First-principles data

| formula | symmetry | method | enthalpy of formation [eV atom⁻¹] |
|---|---|---|---|
| Nb2Ti2CN2 | Imm2 | optB88-vdW | -1.28 |